First-principles data

## Sr₄PdPt (P4/mmm)
r2SCAN meta-GGA results
remark: metallic, and in good metals electrons carry most of the heat
B/G: 2.61
P-wave velocity VP: 3.07 km/s
sound velocity vT (shear mode): 1.55 km/s
mean acoustic wave velocity: 1.73 km/s
θ_Debye: 160 K
lower limit of lattice thermal conductivity: 0.33 W/(m·K)

## amorphous Si84B16 oxide
r²SCAN+rVV10 results
remark: a learned potential made the glass
electronic dielectric constant: 2.11
static dielectric constant ε0: 3.68

## ScPtP (Pnma), conduction electrons
r²SCAN + spin-orbit coupling results
remark: The undoped crystal's own electrons and holes change the coefficient by 10 μV/K or more up to 10²⁰ per cm³ at 300 K, up to 10²⁰ at 600 K and up to 10²¹ at 900 K, and the second set's often at heavier doping and lower temperature too. Those values hang on the overlap, and on giving electrons and holes the same relaxation time. r2SCAN can close a real gap. HSE06 gives these bands no gap
600 K Seebeck coefficient when doped to 1e+18 carriers per cubic centimeter: -10 uV/K
600 K Seebeck coefficient when doped to 1e+19 carriers per cubic centimeter: -12 uV/K
600 K Seebeck coefficient when doped to 1e+20 carriers per cubic centimeter: -24 uV/K
600 K Seebeck coefficient when doped to 1e+21 carriers per cubic centimeter: -51 uV/K

## MgFeSnO₄ (Imma)
r²SCAN+U results
number of 2p electrons per oxygen atom in filled states: 5.2
occupied O 2p band centre relative to the VBM: -4.23 eV